First-principles data

DFT-PBEsol run on Cs3KI4 (Pm-3m) finished: unit cell volume = 427.0 Å³, number of formula units Z = 1
r2SCAN+rVV10 run on LiCu2(BF4)F4 (P21/c) finished: cell volume = 516.0 Å³, number of atoms in the cell = 48, volume per atom = 10.75 Å³
r2SCAN+rVV10 run on Y3Ge3H2 (Cmcm) finished: unit-cell volume = 549.4 Å³, number of atoms in the cell = 32
DFT-PBE run on Au2Cu (P-3m1) finished: unit cell volume (Z = 1) = 49.33 Å³